Computed values

Within GGA-PBEsol, cubic Y-Sc-Zn-In compound YScZnIn in F-43m (remark: doubtful) is found to have an e-ph coupling constant of 0.237.